compound	symmetry	theory	result
tetragonal K2LiScBr6	I4/m	DFT (LDA)	cell volume V 536.0 Å³; number of atoms in the cell 20
rocksalt rubidium chloride	-	SCAN	cell volume V 284.7 Å³; number of atoms in the cell 8
orthorhombic Sr3NiCu2	Cmcm	DFT-r2SCAN	unit-cell volume 1462 Å³; number of formula units Z 8; volume per atom 30.45 Å³
orthorhombic FeAs2P2	C222_1	DFT-PBE	volume of the unit cell (20 atoms) 321.4 Å³
orthorhombic NiCoMnO5(OH)	Pmn2_1	DFT-r2SCAN	unit cell volume 160.8 Å³; number of atoms in the cell 20
orthorhombic TiSi2S4Br3	Imma	DFT-r2SCAN	cell volume V 1173 Å³; number of atoms in the cell 40; volume per atom 29.33 Å³
tetragonal Cu2CoBr4	I-42m	DFT-PBEsol	volume of the conventional unit cell 334.1 Å³; number of atoms in the cell 14; volume per atom 23.86 Å³
MgYPd5AsP	P4mm	MACE-MPA-0 (machine-learned potential)	cell volume V 149.4 Å³; number of atoms in the cell 9
rhombohedral Mg3Rh4Sb	R-3m	DFT-r2SCAN	unit cell volume (hexagonal axes, Z = 3) 363.1 Å³
KY2Pt6	P-3m1	DFT-r2SCAN	unit cell volume (18 atoms) 343.3 Å³; volume per atom 19.07 Å³
hexagonal CsScBr3	P6_3/mmc	DFT-PBEsol	unit-cell volume (Z = 2) 315.9 Å³
monoclinic Zr6AlGa2N3	C2/m	DFT-PBEsol	conventional cell volume 380.3 Å³; number of atoms in the cell 24
orthorhombic CsRbSe2	Pmc2_1	PET-OMAD-S+D3(BJ) (machine-learned potential)	volume of the unit cell 252.9 Å³; number of formula units Z 2; volume per atom 31.62 Å³
Li2PtH6	Fm-3m	DFT-PBEsol	unit cell volume (36 atoms) 286.9 Å³
orthorhombic HgGeS	Cmc2_1	r2SCAN+rVV10	cell volume 597.4 Å³; number of formula units Z 8
tetragonal VHfZrNbO8	I-4	r2SCAN+D3(BJ)	unit cell volume (24 atoms) 256.6 Å³